{"compound": "tetragonal VFe₆Si", "space_group": "P4/mmm, no. 123", "method": "r²SCAN", "energy above hull [meV/atom]": 39, "cohesive energy [eV/atom]": 4.82, "states at Fermi level [per eV per atom]": 0.72, "unenhanced Sommerfeld coefficient [mJ/(mol K²)]": 13.52, "density [g/cm³]": 7.43}
{"compound": "orthorhombic FeTa₂S₅", "space_group": "Cmcm, no. 63", "method": "r2SCAN+rVV10", "energy above hull [meV/atom]": 60, "cohesive energy [eV/atom]": 5.64, "states at Fermi level [per eV per atom]": 0.10, "unenhanced Sommerfeld coefficient [mJ/(mol K²)]": 1.84, "density [g/cm³]": 6.07, "formation energy with spin-orbit coupling [eV/atom]": -1.015}
{"compound": "hexagonal ScNi₂In", "space_group": "P6₃/mmc, no. 194", "method": "r²SCAN", "energy above hull [meV/atom]": 58, "cohesive energy [eV/atom]": 4.34, "states at Fermi level [per eV per atom]": 0.77, "unenhanced Sommerfeld coefficient [mJ/(mol K²)]": 7.28, "density [g/cm³]": 7.27}
{"compound": "monoclinic La₅CoGa", "space_group": "C2/c, no. 15", "method": "r²SCAN", "energy above hull [meV/atom]": 99, "cohesive energy [eV/atom]": 4.03, "states at Fermi level [per eV per atom]": 0.83, "unenhanced Sommerfeld coefficient [mJ/(mol K²)]": 13.58, "density [g/cm³]": 6.53}
{"compound": "orthorhombic FeNi₃Rh", "space_group": "Cmcm, no. 63", "method": "r²SCAN", "energy above hull [meV/atom]": 95, "cohesive energy [eV/atom]": 4.83, "states at Fermi level [per eV per atom]": 0.91, "unenhanced Sommerfeld coefficient [mJ/(mol K²)]": 10.65, "density [g/cm³]": 9.52}
{"compound": "rhombohedral ordered ZrAs₀.₅P₀.₅", "space_group": "R3m, no. 160", "method": "r²SCAN", "energy above hull [meV/atom]": 48, "cohesive energy [eV/atom]": 5.86, "states at Fermi level [per eV per atom]": 0.17, "unenhanced Sommerfeld coefficient [mJ/(mol K²)]": 0.78, "density [g/cm³]": 6.15}
{"compound": "Zr3AuS", "space_group": "Cmcm", "method": "r²SCAN", "energy above hull [meV/atom]": 0.0, "cohesive energy [eV/atom]": 5.71, "states at Fermi level [per eV per atom]": 0.86, "unenhanced Sommerfeld coefficient [mJ/(mol K²)]": 10.15, "density [g/cm³]": 8.28, "formation energy with spin-orbit coupling [eV/atom]": -1.039}
{"compound": "rhombohedral Y₈Si₃PTe₄", "space_group": "R3̄m, no. 166", "method": "r2SCAN+rVV10", "energy above hull [meV/atom]": 2, "cohesive energy [eV/atom]": 5.38, "states at Fermi level [per eV per atom]": 0.18, "unenhanced Sommerfeld coefficient [mJ/(mol K²)]": 6.6, "density [g/cm³]": 5.16, "formation energy with spin-orbit coupling [eV/atom]": -1.449}